First-principles data

[r2SCAN meta-GGA] CaYSi3 (Cmcm): colour CIELAB (L*) = 76, colour CIELAB (a*) = 1, colour CIELAB (b*) = 11, colour CIELAB (C*) = 11
[r2SCAN meta-GGA] CrRh2Zn (Fm-3m): colour CIELAB (L*) = 83, colour CIELAB (a*) = -1, colour CIELAB (b*) = 4, colour CIELAB (C*) = 4
[r2SCAN meta-GGA] MgPd4Ag3 (I4/mmm): colour CIELAB (L*) = 80, colour CIELAB (a*) = 1, colour CIELAB (b*) = 4, colour CIELAB (C*) = 4
[r2SCAN meta-GGA] CaCuAgSn2 (I-4m2): colour CIELAB (L*) = 71, colour CIELAB (a*) = 1, colour CIELAB (b*) = -8, colour CIELAB (C*) = 8
[r2SCAN meta-GGA] LiMnNiGe (F-43m): colour CIELAB (L*) = 72, colour CIELAB (a*) = -8, colour CIELAB (b*) = 0.00, colour CIELAB (C*) = 8
[r2SCAN meta-GGA] YRh2Si (Cmcm): colour CIELAB (L*) = 80, colour CIELAB (a*) = 3, colour CIELAB (b*) = 2, colour CIELAB (C*) = 3
[r2SCAN meta-GGA] Sr3Pd6In2 (Im-3m): colour CIELAB (L*) = 76, colour CIELAB (a*) = 5, colour CIELAB (b*) = 8, colour CIELAB (C*) = 10
[r2SCAN meta-GGA] Mg3RuPd2In3 (P-62m): colour CIELAB (L*) = 81, colour CIELAB (a*) = 2, colour CIELAB (b*) = 1, colour CIELAB (C*) = 2
[r2SCAN meta-GGA] Sc2HfCu4Si4 (Immm): colour CIELAB (L*) = 76, colour CIELAB (a*) = -3, colour CIELAB (b*) = 1, colour CIELAB (C*) = 3
[r2SCAN meta-GGA] LaMg9Ag2 (I4_1/amd): colour CIELAB (L*) = 86, colour CIELAB (a*) = 3, colour CIELAB (b*) = 2, colour CIELAB (C*) = 4
[r2SCAN meta-GGA] ZrTiGa2 (Pmmm): colour CIELAB (L*) = 76, colour CIELAB (a*) = 2, colour CIELAB (b*) = 3, colour CIELAB (C*) = 3
[r2SCAN meta-GGA] Ag5GaAl6 (C2/m): colour CIELAB (L*) = 89, colour CIELAB (a*) = 3, colour CIELAB (b*) = 0.00, colour CIELAB (C*) = 4